DFT results

1. ilmenite KSbO3: PBEsol cell volume V (hexagonal axes) 464.1 Å³, number of atoms in the cell 30